rhombohedral Ta2C in R-3m by AM05 -> unit-cell volume (hexagonal axes) 123.1 Å³, number of formula units Z 3, volume per atom 13.68 Å³